Calculated properties

| crystal | symmetry | system | theory | result |
|---|---|---|---|---|
| SSeSi | C2/m | p-type transport | r2SCAN+SOC | Seebeck coefficient at 900 K (doping 1e+18 per cm³) 742 μV/K; Seebeck coefficient at 900 K (doping 1e+19 per cm³) 543 μV/K; Seebeck coefficient at 900 K (doping 1e+20 per cm³) 346 μV/K; Seebeck coefficient at 900 K (doping 1e+21 per cm³) 152 μV/K |
| Ag2BiLaS4 | P2/m | - | r2SCAN | distance to the next valence band 0.39 eV |